{"formula": "Zn2GaPN4", "sg": "I-4", "case": "(110) surface, ending in half a plane of ZnGa over N, from the bulk band edges", "xc": "DFT-r2SCAN", "surface electron affinity [eV]": 3.22}
{"formula": "CaTi4Mo4Sn3B12", "sg": "P-3m1, #164", "xc": "DFT-PBEsol", "shear modulus [GPa]": 98, "Young's modulus [GPa]": 235}
{"formula": "Tl2MoBr4Cl2", "sg": "C2/m, #12", "xc": "r²SCAN+U+rVV10", "Curie Weiss temperature [K]": -15}
{"formula": "MnRh2Zn", "sg": "P4/mmm, #123", "xc": "DFT-r2SCAN", "nearest neighbours (Rh–Zn) [Å]": 2.59, "nearest neighbours (Mn–Rh) [Å]": 2.61}
{"formula": "Y5IrCu4", "sg": "P4/mmm, #123", "xc": "DFT-r2SCAN", "permittivity at 633 nm (ε1)": -2.6, "permittivity at 633 nm (ε2)": 7.5}
{"formula": "Rb3FeO3", "sg": "C2/m, #12", "xc": "r²SCAN+SOC", "magnetic anisotropy constant [MJ/m³]": 0.019, "magnetic anisotropy energy [meV per magnetic atom]": 0.016}
{"formula": "Ag6Au2Al", "sg": "C2/m, #12", "xc": "DFT-r2SCAN", "colour CIELAB (L*)": 89, "colour CIELAB (a*)": 1, "colour CIELAB (b*)": 3, "colour CIELAB (C*)": 3}
{"formula": "CaCu2In", "sg": "Pmma, #51", "xc": "DFT-r2SCAN", "formation energy [eV per atom]": -0.28}
{"formula": "LaAu10Bi", "sg": "Pmmm, #47", "xc": "DFT-r2SCAN", "states at the Fermi level per eV per atom of its element (La 5d)": 0.61, "states at the Fermi level per eV per atom of its element (La 4f)": 0.14, "states at the Fermi level per eV per atom of its element (Au 5d)": 0.087, "states at the Fermi level per eV per atom of its element (Bi 6s)": 0.008, "states at the Fermi level per eV per atom of its element (Bi 6p)": 1.07}
{"formula": "ScVO4", "sg": "Cmcm, #63", "experiment": "ScVO4 (I41/amd): density = 3600 kg/m³", "xc": "DFT-r2SCAN", "density [g/cm³]": 3.40, "energy above competing phases [meV/atom]": 13, "cohesive energy [eV/atom]": 6.47}
{"formula": "CrHf2S4", "sg": "C2/m, #12", "xc": "DFT-r2SCAN", "plasma frequency [eV]": 2.62, "rms Fermi velocity [×10⁵ m/s]": 4.09, "resistivity times mean free path [×10⁻¹⁶ Ω m²]": 31.8, "lowest plasma frequency [eV]": 1.51, "highest plasma frequency [eV]": 3.12, "resistivity times mean free path along best axis [×10⁻¹⁶ Ω m²]": 24.6}
{"formula": "Sr2Bi2Se5", "sg": "P-3m1, #164", "case": "Cl interstitial", "xc": "the study of a defect (r²SCAN+rVV10, against HSE06's band edges)", "defect's formation energy in mid-gap, under the growth that favours it [eV]": 2.27, "interstitial's formation energy in mid-gap, from its element [eV]": 0.22}
{"formula": "cubic CeO2 (111) on top of hexagonal Li3P (0001)", "xc": "r²SCAN+rVV10", "work of separation [J/m²]": 0.83, "shortest distance across [Å]": 1.90, "interface dipole [eV]": 1.50}
{"formula": "Na3NbO4", "sg": "C2/m", "xc": "DFT-r2SCAN", "rms displacement at 298 K (Na, a) [Å]": 0.124, "rms displacement at 298 K (Na, b) [Å]": 0.108, "rms displacement at 298 K (Na, c) [Å]": 0.123, "rms displacement at 298 K (Nb, a) [Å]": 0.063, "rms displacement at 298 K (Nb, b) [Å]": 0.067, "rms displacement at 298 K (Nb, c) [Å]": 0.075}
{"formula": "Zn3SbI3", "sg": "Pm, #6", "xc": "r²SCAN+rVV10", "mean electron effective mass [electron masses]": 0.24}
{"formula": "Cs2RbGe2Br7", "sg": "C2/m", "case": "interstitial H", "xc": "r²SCAN+rVV10 with HSE06 band edges", "transition level above valence band (+1/0) [eV]": 0.41, "transition level below conduction band (+1/0) [eV]": 1.36, "transition level above valence band (0/-1) [eV]": 0.47, "transition level below conduction band (0/-1) [eV]": 1.30}
{"formula": "Ba3CuFe2O9", "sg": "C2/m, #12", "xc": "r²SCAN+U", "electrons per atom (filled shells, O 2p)": 5.1, "band centre from the Fermi level (filled shells, O 2p) [eV]": -1.98}
{"formula": "calcioaravaipaite (Ca2PbAlF9)", "xc": "r²SCAN+rVV10", "highest phonon frequency [cm-1]": 668, "highest longitudinal phonon frequency at gamma [cm-1]": 668, "mean phonon frequency [cm-1]": 284, "Debye temperature of the mean phonon frequency [K]": 545, "widest phonon gap [cm-1]": 68, "zero point energy [meV/atom]": 52.8}
{"formula": "CaLaCrVO6", "sg": "Pc, #7", "xc": "r²SCAN+U", "field gradient Vzz (V) [×10²¹ V/m²]": 7.30, "field gradient's asymmetry (V)": 0.18, "quadrupole coupling size (V) [MHz]": 9.17, "highest NQR line (V) [MHz]": 1.96}
{"formula": "Sr2ScPt4Ga3", "sg": "P-4m2, #115", "xc": "SevenNet-l3i5 (machine-learned potential)", "remark": "without LO-TO splitting", "highest zone-center phonon frequency [cm⁻¹]": 213}
{"formula": "MgPtTeO6", "sg": "P42nm", "case": "at 300 K", "xc": "DFT-r2SCAN", "cubic forces at classical thermal displacements percent of harmonic": 13, "four phonon percent of heat carrying phonons scattering": 6, "tunnelling percent of conductivity": 1}
{"formula": "Fe4NiPd3", "sg": "I4/mmm, #139", "case": "double counting: fixed, bands: r2scan, kelvin: 600", "xc": "r²SCAN+DMFT at 600 K with a fixed double counting, paramagnetic", "paramagnet's gap by DMFT [eV]": 0.0, "paramagnet's largest lasting local moment along one axis by DMFT [μB]": 2.59, "largest instantaneous local moment along one axis by DMFT [μB]": 2.80}
{"formula": "Ag3Pd3Sn2", "sg": "R3m, #160", "xc": "DFT-PBEsol", "formation energy [eV per atom]": -0.31}
{"formula": "B2 PuAs", "experiment": "PuAs (Fm-3m): saturation moment per atom = 0.175 μB", "xc": "DFT-r2SCAN", "net magnetic moment [μB per atom]": 0.00}
{"formula": "F-43m ZnS(100) on C2/c Bi2Ti4O11(100)", "xc": "r²SCAN+rVV10", "work of separation [J/m²]": 0.37, "shortest distance across [Å]": 1.98, "interface dipole [eV]": 0.70}
{"formula": "stannite CuZn2GaSe4", "sg": "I-42m", "xc": "DFT-r2SCAN", "bulk modulus [GPa]": 67}
{"formula": "Pd8AsTe2", "sg": "C2/m, #12", "xc": "DFT-r2SCAN", "resistivity times mean free path along worst axis [×10⁻¹⁶ Ω m²]": 38.4}
{"formula": "HfTi3CN3", "sg": "Pm-3m, #221", "xc": "DFT-r2SCAN", "states at the Fermi level per eV per atom of its element (Hf 5d)": 0.30, "states at the Fermi level per eV per atom of its element (Ti 3d)": 0.69, "states at the Fermi level per eV per atom of its element (C 2p)": 0.14, "states at the Fermi level per eV per atom of its element (N 2p)": 0.098}
{"formula": "ScPd5P", "sg": "P4/mmm, #123", "xc": "DFT-r2SCAN", "bulk modulus [GPa]": 171}
{"formula": "calcite-type GaBO3", "case": "based on the r2SCAN crystal structure", "xc": "r²SCAN with independent particles and HSE06's gap, where absorption reaches 1 per μm", "computed optical gap [eV]": 6.28}
{"formula": "Nb3AsTe3", "sg": "P63/m, #176", "xc": "PBEsol+SOC", "plasma energy [eV]": 1.7, "root mean square Fermi speed [×10⁶ m/s]": 0.29, "coupling weighted logarithmic mean phonon energy [meV]": 16, "coupling weighted root mean square phonon energy [meV]": 19, "lambda times mean square phonon energy [meV²]": 81, "phonon energy below which half of lambda lies [meV]": 16}
{"formula": "RbCdIrBr6", "sg": "P312", "xc": "DFT-PBEsol", "mean electron effective mass [electron masses]": 2.25}